[r2SCAN meta-GGA] Sr2CaPd4Sn3 in P-4m2: unscreened plasma frequency = 3.64 eV, rms band velocity at the Fermi level = 4.58 ×10⁵ m/s, ρλ = 18.1 ×10⁻¹⁶ Ω m², ħω_p,min = 2.67 eV, highest plasma frequency ω_p in any direction = 4.04 eV, ρλ along the most favorable axis = 14.6 ×10⁻¹⁶ Ω m²
[r2SCAN meta-GGA] intermetallic Rh2MnAl in P4/mmm, #123: unscreened plasma frequency = 4.29 eV, rms band velocity at the Fermi level = 4.76 ×10⁵ m/s, ρλ = 13.8 ×10⁻¹⁶ Ω m², ħω_p,min = 4.09 eV, highest plasma frequency ω_p in any direction = 4.66 eV, ρλ along the most favorable axis = 12.1 ×10⁻¹⁶ Ω m²
[r2SCAN+rVV10] Pb2SnGeS5 in Cmc2_1, #36: unscreened plasma frequency = 0.44 eV, rms band velocity at the Fermi level = 2.21 ×10⁵ m/s, ρλ = 662 ×10⁻¹⁶ Ω m², ħω_p,min = 0.34 eV, highest plasma frequency ω_p in any direction = 0.53 eV, ρλ along the most favorable axis = 477 ×10⁻¹⁶ Ω m²
[r2SCAN meta-GGA] copper cobalt sulfide (CuCoS4) in P2_1/c, #14: unscreened plasma frequency = 2.77 eV, rms band velocity at the Fermi level = 3.62 ×10⁵ m/s, ρλ = 26.1 ×10⁻¹⁶ Ω m², ħω_p,min = 2.62 eV, highest plasma frequency ω_p in any direction = 2.92 eV, ρλ along the most favorable axis = 23.8 ×10⁻¹⁶ Ω m²
[r2SCAN meta-GGA] HfRhIrZn in F-43m: unscreened plasma frequency = 2.72 eV, rms band velocity at the Fermi level = 6.55 ×10⁵ m/s, ρλ = 47.4 ×10⁻¹⁶ Ω m²
[r2SCAN meta-GGA] intermetallic NiPdGa in P4/nmm, #129: unscreened plasma frequency = 5.22 eV, rms band velocity at the Fermi level = 5.28 ×10⁵ m/s, ρλ = 10.0 ×10⁻¹⁶ Ω m², ħω_p,min = 4.97 eV, highest plasma frequency ω_p in any direction = 5.35 eV, ρλ along the most favorable axis = 9.69 ×10⁻¹⁶ Ω m²
[r2SCAN meta-GGA] Zr4Sb2AsP in P-3m1, #164: unscreened plasma frequency = 2.37 eV, rms band velocity at the Fermi level = 4.06 ×10⁵ m/s, ρλ = 39.8 ×10⁻¹⁶ Ω m², ħω_p,min = 1.94 eV, highest plasma frequency ω_p in any direction = 2.55 eV, ρλ along the most favorable axis = 34.4 ×10⁻¹⁶ Ω m²
[r2SCAN meta-GGA] intermetallic Mn2CoAu in P4/mmm, #123: unscreened plasma frequency = 3.99 eV, rms band velocity at the Fermi level = 5.23 ×10⁵ m/s, ρλ = 18.4 ×10⁻¹⁶ Ω m², ħω_p,min = 1.90 eV, highest plasma frequency ω_p in any direction = 4.70 eV, ρλ along the most favorable axis = 13.8 ×10⁻¹⁶ Ω m²
[r2SCAN meta-GGA] strontium silver oxide (Sr3Ag2O5) in Immm, #71: unscreened plasma frequency = 2.93 eV, rms band velocity at the Fermi level = 5.09 ×10⁵ m/s, ρλ = 34.6 ×10⁻¹⁶ Ω m², ħω_p,min = 0.43 eV, highest plasma frequency ω_p in any direction = 5.01 eV, ρλ along the most favorable axis = 12.1 ×10⁻¹⁶ Ω m²
[r2SCAN+rVV10] ScZrTe3 in C2/m: unscreened plasma frequency = 3.03 eV, rms band velocity at the Fermi level = 4.54 ×10⁵ m/s, ρλ = 25.2 ×10⁻¹⁶ Ω m², ħω_p,min = 2.21 eV, highest plasma frequency ω_p in any direction = 3.49 eV, ρλ along the most favorable axis = 18.5 ×10⁻¹⁶ Ω m²
[r2SCAN meta-GGA] intermetallic BaAuZn2Ga in Imm2, #44: unscreened plasma frequency = 4.39 eV, rms band velocity at the Fermi level = 6.11 ×10⁵ m/s, ρλ = 18.0 ×10⁻¹⁶ Ω m², ħω_p,min = 4.05 eV, highest plasma frequency ω_p in any direction = 4.57 eV, ρλ along the most favorable axis = 15.6 ×10⁻¹⁶ Ω m²
[r2SCAN meta-GGA] intermetallic ScFe6Al6 in Immm, #71: unscreened plasma frequency = 3.36 eV, rms band velocity at the Fermi level = 3.68 ×10⁵ m/s, ρλ = 17.9 ×10⁻¹⁶ Ω m², ħω_p,min = 2.30 eV, highest plasma frequency ω_p in any direction = 4.71 eV, ρλ along the most favorable axis = 9.78 ×10⁻¹⁶ Ω m²
[r2SCAN meta-GGA] calcium palladium tin silicide (Ca2Pd4SnSi3) in P-4m2, #115: unscreened plasma frequency = 5.12 eV, rms band velocity at the Fermi level = 6.76 ×10⁵ m/s, ρλ = 13.0 ×10⁻¹⁶ Ω m², ħω_p,min = 3.19 eV, highest plasma frequency ω_p in any direction = 5.85 eV, ρλ along the most favorable axis = 9.78 ×10⁻¹⁶ Ω m²
[r2SCAN+rVV10] Ag2BrClF in C2/m, #12: unscreened plasma frequency = 1.31 eV, rms band velocity at the Fermi level = 2.17 ×10⁵ m/s, ρλ = 68.5 ×10⁻¹⁶ Ω m², ħω_p,min = 0.68 eV, highest plasma frequency ω_p in any direction = 1.90 eV, ρλ along the most favorable axis = 36.6 ×10⁻¹⁶ Ω m²
[r2SCAN meta-GGA] scandium silicide (ScSi3) in Cmcm, #63: unscreened plasma frequency = 5.34 eV, rms band velocity at the Fermi level = 7.71 ×10⁵ m/s, ρλ = 14.0 ×10⁻¹⁶ Ω m², ħω_p,min = 3.52 eV, highest plasma frequency ω_p in any direction = 6.13 eV, ρλ along the most favorable axis = 10.9 ×10⁻¹⁶ Ω m²
[r2SCAN meta-GGA] intermetallic Nd4Mg3Co2 in P2/m, #10: unscreened plasma frequency = 1.96 eV, rms band velocity at the Fermi level = 2.16 ×10⁵ m/s, ρλ = 30.3 ×10⁻¹⁶ Ω m², ħω_p,min = 1.76 eV, highest plasma frequency ω_p in any direction = 2.10 eV, ρλ along the most favorable axis = 27.8 ×10⁻¹⁶ Ω m²
[r2SCAN meta-GGA] intermetallic TiMoSn in I4/mmm, #139: unscreened plasma frequency = 3.57 eV, rms band velocity at the Fermi level = 3.27 ×10⁵ m/s, ρλ = 14.2 ×10⁻¹⁶ Ω m², ħω_p,min = 0.47 eV, highest plasma frequency ω_p in any direction = 4.37 eV, ρλ along the most favorable axis = 9.52 ×10⁻¹⁶ Ω m²
[r2SCAN meta-GGA] intermetallic NiRh4Cu in P4/mmm, #123: unscreened plasma frequency = 6.13 eV, rms band velocity at the Fermi level = 3.80 ×10⁵ m/s, ρλ = 5.53 ×10⁻¹⁶ Ω m², ħω_p,min = 5.42 eV, highest plasma frequency ω_p in any direction = 6.45 eV, ρλ along the most favorable axis = 4.99 ×10⁻¹⁶ Ω m²
[r2SCAN meta-GGA] V4CrRu3 in Pmmm: unscreened plasma frequency = 4.91 eV, rms band velocity at the Fermi level = 3.94 ×10⁵ m/s, ρλ = 8.94 ×10⁻¹⁶ Ω m², ħω_p,min = 4.34 eV, highest plasma frequency ω_p in any direction = 5.32 eV, ρλ along the most favorable axis = 7.60 ×10⁻¹⁶ Ω m²
[r2SCAN meta-GGA] intermetallic HfZr3Au2 in P4mm, #99: unscreened plasma frequency = 3.56 eV, rms band velocity at the Fermi level = 5.03 ×10⁵ m/s, ρλ = 21.1 ×10⁻¹⁶ Ω m², ħω_p,min = 3.21 eV, highest plasma frequency ω_p in any direction = 3.72 eV, ρλ along the most favorable axis = 19.4 ×10⁻¹⁶ Ω m²
[r2SCAN meta-GGA] Ti6FeTe2 in P-62m: unscreened plasma frequency = 2.66 eV, rms band velocity at the Fermi level = 2.55 ×10⁵ m/s, ρλ = 18.3 ×10⁻¹⁶ Ω m², ħω_p,min = 1.41 eV, highest plasma frequency ω_p in any direction = 4.15 eV, ρλ along the most favorable axis = 7.67 ×10⁻¹⁶ Ω m²
[r2SCAN meta-GGA] LaV2Ir2 in I4/mmm: unscreened plasma frequency = 3.35 eV, rms band velocity at the Fermi level = 3.69 ×10⁵ m/s, ρλ = 16.9 ×10⁻¹⁶ Ω m², ħω_p,min = 2.00 eV, highest plasma frequency ω_p in any direction = 3.85 eV, ρλ along the most favorable axis = 13.0 ×10⁻¹⁶ Ω m²
[r2SCAN meta-GGA] intermetallic ScTiAl2 in P4/mmm, #123: unscreened plasma frequency = 4.37 eV, rms band velocity at the Fermi level = 4.06 ×10⁵ m/s, ρλ = 11.6 ×10⁻¹⁶ Ω m², ħω_p,min = 4.16 eV, highest plasma frequency ω_p in any direction = 4.47 eV, ρλ along the most favorable axis = 11.3 ×10⁻¹⁶ Ω m²
[r2SCAN meta-GGA] intermetallic Sr2Pd2Ga in Fdd2, #43: unscreened plasma frequency = 2.37 eV, rms band velocity at the Fermi level = 3.07 ×10⁵ m/s, ρλ = 31.6 ×10⁻¹⁶ Ω m², ħω_p,min = 1.96 eV, highest plasma frequency ω_p in any direction = 2.73 eV, ρλ along the most favorable axis = 24.2 ×10⁻¹⁶ Ω m²
[r2SCAN meta-GGA] intermetallic ScTaRuRh in F-43m, #216: unscreened plasma frequency = 4.42 eV, rms band velocity at the Fermi level = 3.88 ×10⁵ m/s, ρλ = 10.4 ×10⁻¹⁶ Ω m²
[r2SCAN meta-GGA] intermetallic AgGa14Al in P4/mmm, #123: unscreened plasma frequency = 8.99 eV, rms band velocity at the Fermi level = 12.6 ×10⁵ m/s, ρλ = 8.21 ×10⁻¹⁶ Ω m², ħω_p,min = 8.98 eV, highest plasma frequency ω_p in any direction = 9.00 eV, ρλ along the most favorable axis = 8.14 ×10⁻¹⁶ Ω m²
[r2SCAN meta-GGA] Zr4PN2 in Cmcm, #63: unscreened plasma frequency = 3.24 eV, rms band velocity at the Fermi level = 3.97 ×10⁵ m/s, ρλ = 20.0 ×10⁻¹⁶ Ω m², ħω_p,min = 2.63 eV, highest plasma frequency ω_p in any direction = 3.97 eV, ρλ along the most favorable axis = 13.2 ×10⁻¹⁶ Ω m²
[r2SCAN meta-GGA] Ag6S2F3 in P-1, #2: unscreened plasma frequency = 1.82 eV, rms band velocity at the Fermi level = 2.50 ×10⁵ m/s, ρλ = 38.9 ×10⁻¹⁶ Ω m², ħω_p,min = 1.25 eV, highest plasma frequency ω_p in any direction = 2.25 eV, ρλ along the most favorable axis = 26.8 ×10⁻¹⁶ Ω m²
[r2SCAN meta-GGA] Hf6NiGa2 in P-62m: unscreened plasma frequency = 3.93 eV, rms band velocity at the Fermi level = 3.68 ×10⁵ m/s, ρλ = 12.8 ×10⁻¹⁶ Ω m², ħω_p,min = 2.02 eV, highest plasma frequency ω_p in any direction = 6.17 eV, ρλ along the most favorable axis = 5.61 ×10⁻¹⁶ Ω m²
[r2SCAN meta-GGA] scandium indium antimonide (Sc10In3Sb3) in P-62m, #189: unscreened plasma frequency = 1.43 eV, rms band velocity at the Fermi level = 1.93 ×10⁵ m/s, ρλ = 49.6 ×10⁻¹⁶ Ω m², ħω_p,min = 1.11 eV, highest plasma frequency ω_p in any direction = 1.57 eV, ρλ along the most favorable axis = 42.4 ×10⁻¹⁶ Ω m²
[r2SCAN meta-GGA] intermetallic Ni2RhPt5 in Pbam, #55: unscreened plasma frequency = 5.22 eV, rms band velocity at the Fermi level = 3.45 ×10⁵ m/s, ρλ = 7.40 ×10⁻¹⁶ Ω m², ħω_p,min = 5.05 eV, highest plasma frequency ω_p in any direction = 5.35 eV, ρλ along the most favorable axis = 7.01 ×10⁻¹⁶ Ω m²
[r2SCAN meta-GGA] calcium rhodium oxide (Ca2RhO4) in I4_1/acd, #142: unscreened plasma frequency = 2.15 eV, rms band velocity at the Fermi level = 2.19 ×10⁵ m/s, ρλ = 26.9 ×10⁻¹⁶ Ω m², ħω_p,min = 0.17 eV, highest plasma frequency ω_p in any direction = 2.63 eV, ρλ along the most favorable axis = 18.0 ×10⁻¹⁶ Ω m²